Computed values

Within r2SCAN with spin–orbit coupling, electrons in CaTiF6 (Fm-3m) (remark: The electrons are so heavy that they may hop rather than move in bands, which the calculation assumes) is found to have a Seebeck coefficient α for a doping density of 1e+18/cm³ at 900 K of -888 μV K⁻¹, a Seebeck coefficient α for a doping density of 1e+19/cm³ at 900 K of -690 μV K⁻¹, a Seebeck coefficient α for a doping density of 1e+20/cm³ at 900 K of -491 μV K⁻¹ and a Seebeck coefficient α for a doping density of 1e+21/cm³ at 900 K of -291 μV K⁻¹.